[DFT (r2SCAN)] ZnBeSe2 (Cm), temp. 600 K: frequency below which heat is carried (50%) = 51 cm-1, frequency below which heat is carried (90%) = 129 cm-1
[r2SCAN+rVV10] AuTe2S (P-1), at 300 K: frequency below which heat is carried (50%) = 27 cm-1, frequency below which heat is carried (90%) = 72 cm-1
[DFT (r2SCAN)] SrCoN3 (C2/m), temp. 300 K: frequency below which heat is carried (50%) = 41 cm-1, frequency below which heat is carried (90%) = 113 cm-1
[DFT (r2SCAN)] BaSrGa4O8 (Imm2), at 300 K: frequency below which heat is carried (50%) = 44 cm-1, frequency below which heat is carried (90%) = 220 cm-1
[r2SCAN+rVV10] ordered Ba0.25Ca0.75Te (P6_3/mmc), temp. 300 K: frequency below which heat is carried (50%) = 50 cm-1, frequency below which heat is carried (90%) = 93 cm-1
[r2SCAN+rVV10] BiSbTe2S (R3m), temp. 300 K: frequency below which heat is carried (50%) = 29 cm-1, frequency below which heat is carried (90%) = 109 cm-1
[DFT (r2SCAN)] Al4As2O9 (Pbam), temp. 300 K: frequency below which heat is carried (50%) = 80 cm-1, frequency below which heat is carried (90%) = 242 cm-1
[r2SCAN+rVV10] Mg2Al2Se3S2 (P-3m1), temp. 600 K: frequency below which heat is carried (50%) = 73 cm-1, frequency below which heat is carried (90%) = 127 cm-1
[DFT (r2SCAN)] monoclinic Ga2S3 (Cc), at 600 K: frequency below which heat is carried (50%) = 44 cm-1, frequency below which heat is carried (90%) = 92 cm-1
[DFT (r2SCAN)] K3BiO4 (P-1), temp. 300 K: frequency below which heat is carried (50%) = 35 cm-1, frequency below which heat is carried (90%) = 144 cm-1
[DFT (r2SCAN)] PbO2 (Pnma), temp. 300 K: frequency below which heat is carried (50%) = 55 cm-1, frequency below which heat is carried (90%) = 295 cm-1
[DFT (r2SCAN)] Rb3BiO3 (P213), at 300 K: frequency below which heat is carried (50%) = 22 cm-1, frequency below which heat is carried (90%) = 52 cm-1
[r2SCAN+U] ZnCrP2O7 (P-1), temp. 300 K: frequency below which heat is carried (50%) = 71 cm-1, frequency below which heat is carried (90%) = 257 cm-1
[DFT (r2SCAN)] Mg6GeO8 (Fm-3m), temp. 300 K: frequency below which heat is carried (50%) = 109 cm-1, frequency below which heat is carried (90%) = 329 cm-1
[DFT (r2SCAN)] Zn2TiO4 (Fd-3m), temp. 600 K: frequency below which heat is carried (50%) = 62 cm-1, frequency below which heat is carried (90%) = 225 cm-1
[DFT (r2SCAN)] delafossite LuAgO2 (R-3m), temp. 300 K: frequency below which heat is carried (50%) = 68 cm-1, frequency below which heat is carried (90%) = 172 cm-1
[DFT (r2SCAN)] monoclinic Ni4B3, temp. 600 K: frequency below which heat is carried (50%) = 83 cm-1, frequency below which heat is carried (90%) = 202 cm-1
[DFT (r2SCAN)] PdAuTeO6 (C2/c), temp. 300 K: frequency below which heat is carried (50%) = 60 cm-1, frequency below which heat is carried (90%) = 165 cm-1
[r2SCAN+rVV10] IrSbS4 (C2/m), temp. 300 K: frequency below which heat is carried (50%) = 71 cm-1, frequency below which heat is carried (90%) = 134 cm-1
[DFT (r2SCAN)] GdMoO4Cl (C2/m), temp. 300 K: frequency below which heat is carried (50%) = 43 cm-1, frequency below which heat is carried (90%) = 184 cm-1
[DFT (r2SCAN)] Li2O (P42/mnm), at 300 K: frequency below which heat is carried (50%) = 179 cm-1, frequency below which heat is carried (90%) = 365 cm-1
[DFT (r2SCAN)] Rb2LiVO4 (Cmc2_1), temp. 300 K: frequency below which heat is carried (50%) = 43 cm-1, frequency below which heat is carried (90%) = 179 cm-1
[r2SCAN+U] CrSnSbO6 (P4_2nm), temp. 300 K: frequency below which heat is carried (50%) = 85 cm-1, frequency below which heat is carried (90%) = 187 cm-1
[r2SCAN+U] BiNiO3 (P-1), temp. 300 K: frequency below which heat is carried (50%) = 42 cm-1, frequency below which heat is carried (90%) = 171 cm-1